{"compound": "crystalline Zr3Lu/amorphous Al2O3, interfacial oxygen 2 nm⁻²", "method": "r2SCAN with HSE06 band edges", "remark": "a learned potential made the glass; doubtful", "hole barrier height [eV]": 4.862}
{"compound": "RhTe2/Bi2Se3 monolayer contact", "method": "r2SCAN+rVV10 with HSE06 band edges", "remark": "this method failed a lab check: a barrier's change between two contacts, against spectra", "hole barrier height [eV]": 1.351}
{"compound": "amorphous Zr0.8Sr0.2O1.8 on GaN", "method": "r2SCAN with hybrid band edges", "remark": "a learned potential made the glass", "valence band discontinuity (barrier for holes from GaN into Zr0.8Sr0.2O1.8) [eV]": 1.088}
{"compound": "amorphous Al0.5B0.5O0.91N0.39 on 4H-SiC", "method": "r2SCAN with hybrid band edges", "remark": "a learned potential made the glass", "valence band discontinuity (barrier for holes from 4H-SiC into Al0.5B0.5O0.91N0.39) [eV]": 2.272}
{"compound": "HfPt on amorphous ZrO2", "method": "r2SCAN with HSE06 band edges", "remark": "a learned potential made the glass; doubtful", "hole barrier height [eV]": 4.16}
{"compound": "Ag3Y on amorphous ZrO2", "method": "r2SCAN with HSE06 band edges", "remark": "a learned potential made the glass; doubtful", "hole barrier height [eV]": 4.286}
{"compound": "Co3Mo/amorphous Al2O3", "method": "r2SCAN with HSE06 band edges", "remark": "a learned potential made the glass; doubtful", "hole barrier height [eV]": 3.952}
{"compound": "amorphous BeSiO3 gate dielectric on GaN", "method": "r2SCAN with hybrid band edges", "remark": "a learned potential made the glass", "valence band discontinuity (barrier for holes from GaN into BeSiO3) [eV]": 1.531}